crystal & symmetry & functional & energy above the convex hull [meV atom⁻¹] & E_coh [eV per atom] & volumetric mass density [g/cm3] \\
\hline
BaV(BF4)F6 & Pnma & r²SCAN & 0.0 & 5.03 & 3.20 \\